{"formula": "rhombohedral thallium arsenic selenide", "sg": "No. 160", "xc": "r²SCAN+rVV10", "field gradient Vzz (Se) [×10²¹ V/m²]": 31.1, "field gradient's asymmetry (Se)": 0.10}
{"formula": "monoclinic hafnium oxide", "case": "Hf-site Sn complexed with O-site C (Sn(Hf)–C(O))", "xc": "PBE0", "remark": "some electrons of C_O–Sn_Hf(-4) may be the host's own", "binding energy (positive if they attract) (C_O(-2) + Sn_Hf(-2) → C_O–Sn_Hf(-4)) [eV]": -1.12}
{"formula": "orthorhombic Ni6GaB2", "sg": "No. 71", "xc": "DFT (r2SCAN)", "formation energy [eV/atom]": -0.27}
{"formula": "tetragonal Au8Ge(1 1 0)", "sg": "No. 139", "case": "18.5-Å-thick slab", "xc": "HSE03", "work function [eV]": 4.83}